Na3Pb2US6 in C2/m
functional: DFT-r2SCAN
net magnetic moment μ: 0.00 μ_B/atom

orthorhombic ZnBe2Se3 in No. 44
functional: r²SCAN+rVV10
net magnetic moment μ: 0.00 μ_B/atom